| crystal | space group | case | functional | shear modulus G [GPa] | modulus of elasticity in tension [GPa] |
|---|---|---|---|---|---|
| Os₂HfGe (osmium hafnium germanide) | Fm-3m, No. 225 | no spin | r2SCAN | 101 | 267 |
| V3BC | C2/m | - | r2SCAN | 175 | 429 |
| TlCuZrTe₃ (thallium copper zirconium telluride) | Cmcm, No. 63 | - | r²SCAN+rVV10 | 20 | 51 |
| LaCu₆P₂ (lanthanum copper phosphide) | P4/mmm, No. 123 | - | r2SCAN | 42 | 112 |